First-principles data

Formula  Space group  Theory  Remark  Result
MoSi₂ (101) on a ZnTiO₃ (0001) substrate, fit 2  -  r2SCAN+rVV10  -  shortest distance across 1.77 Å; interface dipole 1.40 eV
ordered Zn₀.₅Cd₀.₅Al₀.₅Ga₁.₅O₄  P1̄, no. 2  r2SCAN+D3(BJ)  doubtful  hole mass (harmonic mean over directions) 1.938 m_e
InRhTiMg  P4mm, no. 99  r²SCAN  -  absorption of a small sphere in water (400 to 700 nm) 9.7 μm²/μm³; absorption of a small sphere in water (700 to 1350 nm) 4.2 μm²/μm³
MgI₂ (011̄1) on a SrCaSn (001) substrate  -  r2SCAN+rVV10  -  work of separation 0.58 J/m²; shortest distance across 2.65 Å; interface dipole 0.46 eV